Computed values

lanthanum nickel silicide LaNi$_{4}$Si (Cmmm, #65) by vdW-DF-cx -> volume of the unit cell 166.7 Å³, number of formula units Z 2
LaIrO3 (Pnma) by DFT (r2SCAN) -> volume of the unit cell (Z = 4) 254.6 Å³